DFT results

Q: What does r²SCAN give for CaNdAlO4 in Pnma (remark: 4f moments left out)?
A: The net magnetic moment per f.u. is 0.00 μB.

Q: What does GGA-PBE give for CrAlO₂Cl₂ in #25 (remark: other calculations of this phase find no net moment)?
A: The net magnetic moment per f.u. is 3.0 μB.

Q: What does r²SCAN give for OsO4 in C2/c?
A: The net magnetic moment per f.u. is 0.00 μB.

Task: estimate the r2SCAN+rVV10 result for MgGe2Se5 in I-42d.
Answer: net magnetic moment per f.u. 0.00 μB

Q: What does r2SCAN+U give for Mg₇Mo₈O₃₀(O₂) in #5?
A: The net magnetic moment per f.u. is 0.00 μB.

Q: What does r²SCAN give for CsTa₆Si₆N₁₅F in #174?
A: The net magnetic moment per f.u. is 1.99 μB.

Q: What does GGA-PBE give for MnMoO4 in F-43m?
A: The net magnetic moment per f.u. is 0.00 μB.

Task: estimate the r²SCAN result for V-phase Ti₄Ni₄Si₇.
Answer: net magnetic moment per f.u. 0.00 μB

Q: What does r2SCAN+U+rVV10 give for triclinic perovskite BiNiO₃?
A: The net magnetic moment per f.u. is 0.00 μB.

Task: estimate the GGA-PBE result for Ba₃NiTa₂O₉ in #164 (remark: in its own antiferromagnetic order).
Answer: net magnetic moment per f.u. 0.00 μB

Q: What does r²SCAN give for Cu₇Ga in #225?
A: The net magnetic moment per f.u. is 0.00 μB.

Task: estimate the r²SCAN result for Na2PdH2 in I4/mmm.
Answer: net magnetic moment per f.u. 0.00 μB